P-type conduction in ordered CuAlTe0.5Se1.5 (C2) was studied in HSE06 + SOC, where its peak τ-scaled power factor σS²/τ at 300 K under the constraint abs(S) ≥ 100 μV K⁻¹ equals 8.5 ×10¹⁰ W/(m K² s).

Sr2AgAuO4 (C2/m) was studied in hybrid DFT (HSE06), where its atomic volume equals 16 Å3/atom.

Within DFT (r2SCAN), Mn1 Ru1 Si2 Y2 (P-4m2) is found to have a plasma energy ħω_p of 2.80 eV, a √⟨v_F²⟩ of 3.91 ×10⁵ m/s, an interconnect figure of merit ρλ of 25.5 ×10⁻¹⁶ Ω m², a minimum plasma energy ħω_p of 2.47 eV, a maximum plasma frequency of 2.95 eV and a ρλ along the most favorable axis of 22.5 ×10⁻¹⁶ Ω m².

Within BLYP, Pt2 Si3 (P-3m1) is found to have an atomic volume of 18 Å3/atom.

Within r2SCAN with HSE06 band edges, the Nb3Ir–N-terminated diamond(111) interface (remark: this method failed its lab check) is found to have a hole Schottky barrier of 4.69 eV.

Within r2SCAN+rVV10, Ag1 P1 Se3 (C2/m) (remark: elastically unstable) is found to have a single-crystal elastic constant C44 of 8.3 GPa, a single-crystal elastic constant C55 of 15.5 GPa, a single-crystal elastic constant C66 of -3.7 GPa, a single-crystal elastic constant C15 of 1.2 GPa, a single-crystal elastic constant C25 of -1.2 GPa and a single-crystal elastic constant C35 of 11.0 GPa.

Within r2SCAN+rVV10, Fr2CuNbS4 (Fddd) is found to have a S NQCC (absolute value) of 6.35 MHz and a highest NQR transition frequency for S of 3.29 MHz.

Ir1 N1 Ti6 (P-1) was studied in DFT (r2SCAN), where its single-crystal elastic constant C11 equals 297 GPa, its single-crystal elastic constant C12 equals 90.3 GPa, its single-crystal elastic constant C13 equals 90.5 GPa, its single-crystal elastic constant C22 equals 290 GPa, its single-crystal elastic constant C23 equals 99.3 GPa and its single-crystal elastic constant C33 equals 286 GPa.

Within DFT (r2SCAN), Ba2 Hf7 O16 (R-3) (at 600 K) is found to have a lattice thermal conductivity κL in the a direction of 2.3 W m⁻¹ K⁻¹, a lattice thermal conductivity along the b axis of 2.3 W m⁻¹ K⁻¹ and a lattice thermal conductivity κl in the c direction of 3.2 W m⁻¹ K⁻¹.

Within r2SCAN+rVV10, C20H14F4I2N4O2 (P-1) is found to have a single-crystal elastic constant C45 of 2.6 GPa, a single-crystal elastic constant C46 of -1.4 GPa and a single-crystal elastic constant C56 of -2.3 GPa.

Within DFT (r2SCAN), YCu12 (I4/mmm) is found to have a single-crystal elastic constant C11 of 240 GPa, a single-crystal elastic constant C12 of 77.0 GPa, a single-crystal elastic constant C13 of 99.2 GPa, a single-crystal elastic constant C33 of 220 GPa, a single-crystal elastic constant C44 of 42.6 GPa and a single-crystal elastic constant C66 of 34.2 GPa.

Within r2SCAN+rVV10, MoS2(0001) (R3m) with a HfRu(110) (Pm-3m) overlayer (remark: this method failed a lab check: work of separation) is found to have an interfacial work of separation of 1.57 J/m2.

PtCu3 (Pm-3m) (+1% uniaxial strain along [110]) was studied in DFT-PBEsol, where its lowest q = 0 optical phonon frequency ν_opt (minus sign if imaginary) equals 139.7 cm^-1.

Mg4 Pd5 Ti1 (Cmmm) was studied in DFT (r2SCAN), where its formation energy from the elements equals -0.7 eV per atom.

Ba3 In2 Zn4 (C2/m) was studied in DFT (r2SCAN), where its Vzz(In) equals 7.58 ×10²¹ V/m², its ηQ(In) equals 1, its In NQCC (absolute value) equals 142 MHz and its highest NQR transition frequency for In equals 21.6 MHz.

Ba3 Fe1 N4 Ti1 (P21/m) was studied in DFT (r2SCAN), where its maximum local magnetic moment equals 2.72 Bohr magnetons, its spontaneous magnetization equals 0.00 T and its energetic preference for ferromagnetism over the lowest-lying alternative ordering equals -31 meV per magnetic atom.